Calculated properties

Nb₄Ta₃ (I4/mmm, No. 139) was studied in WC, where its volume of the conventional unit cell (Z = 2) equals 248.0 Å³.

Within r2SCAN+U, MnNi₂LiO₄ (Cmmm, No. 65) is found to have a conventional cell volume (Z = 2) of 145.8 Å³.

Within r2SCAN, Hg₄MgO₅ (I4/m, No. 87) is found to have a volume of the conventional unit cell of 273.8 Å³ and a number of formula units Z of 2.

Within r2SCAN, Zn₂Hg₃BeTe₆ (Cm, No. 8) is found to have a unit cell volume (24 atoms) of 742.1 Å³.

Within LDA, A15 PbNb₃ is found to have a unit cell volume (Z = 2) of 145.3 Å³.

Within LDA, WC (Fm-3m) is found to have a cell volume V of 80.40 Å³, a number of atoms in the cell of 8 and a volume per atom of 10.05 Å³.

Cu₃GeTe₂ (P6₃/mmc, No. 194) was studied in r2SCAN+rVV10, where its cell volume V equals 237.4 Å³ and its number of atoms in the cell equals 12.

Within r2SCAN, Au₂Nb₃ (I4/mmm, No. 139) is found to have a unit cell volume (10 atoms) of 176.9 Å³.

SnPd₂Li (Fm-3m, No. 225) was studied in LDA, where its volume of the conventional unit cell equals 238.3 Å³, its number of atoms in the cell equals 16 and its volume per atom equals 14.89 Å³.

stannite Cu2MnSnS4 (I-42m) was studied in MACE-MPA-0 (machine-learned potential), where its volume of the unit cell equals 329.5 Å³ and its number of formula units Z equals 2.

A15 SnMo₃ (Pm-3n, No. 223) was studied in LAK, where its unit-cell volume equals 137.9 Å³, its number of formula units Z equals 2 and its volume per atom equals 17.23 Å³.

Within r2SCAN, Ti₂HfC (R-3m, No. 166) is found to have a unit-cell volume (hexagonal axes, 12 atoms) of 184.4 Å³.